First-principles data

PBEsol on HSE06 bands+SOC predicts that InGaAl2N4 (I-42m, tetragonal) has an electron mobility at 300 K (mean over directions) of 909.3 cm²/(V s), an electron mobility at 300 K (in the basal plane) of 951.2 cm²/(V s), an electron mobility at 300 K (along c) of 825.7 cm²/(V s), an electron mobility at 300 K (in the strained plane, on average) of 951.2 cm²/(V s), an electron mobility at 300 K (normal to the strained plane) of 825.7 cm²/(V s) and a hole mobility at 300 K (mean over directions) of 58.93 cm²/(V s).
PBEsol on HSE06 bands+SOC gives ZrAuGa (F-43m, cubic) an electron mobility at 300 K (mean over directions) of 404.9 cm²/(V s).